DFT results

When Cu3 O6 Pt1 [R3] is calculated with r²SCAN, the CV,m at 50 K is 21 J/(mol K), the CV,m at 100 K is 70 J/(mol K), the CV,m at 200 K is 150 J/(mol K), the CV,m at 298 K is 192 J/(mol K), the CV,m at 600 K is 233 J/(mol K) and the CV,m at 1000 K is 243 J/(mol K).
When Mn1 Mo1 Ta1 Ti1 [F-43m] is calculated with r²SCAN, the E_above_hull is 71 meV atom⁻¹, the cohesive energy Ec is 5.46 eV/atom, the N(EF) is 0.91 per eV per atom, the γ_bare is 8.56 mJ/(mol K²), the ρ is 10.21 g/cc and the formation enthalpy with spin-orbit coupling is -0.093 eV/atom.
When YRhOsS5 [C2/m] is calculated with PET-MAD, harmonic, at constant volume, on a structure that the potential relaxed and DFT didn't, the harmonic heat capacity at 298 K by a learned potential is 176.8 J/(mol K).
We ran r²SCAN on Ba2 Bi1 O6 Sr1 [P-31c] and found that its E_above_hull is 137 meV atom⁻¹, its cohesive energy Ec is 4.63 eV/atom, its N(EF) is 0.67 per eV per atom, its γ_bare is 15.7 mJ/(mol K²), its ρ is 5.70 g/cc and its formation enthalpy with spin-orbit coupling is -2.068 eV/atom.